According to PBE, LuIr3B (Pm-3m) has a unit cell volume (5 atoms) of 73.80 Å³ and a volume per atom of 14.76 Å³.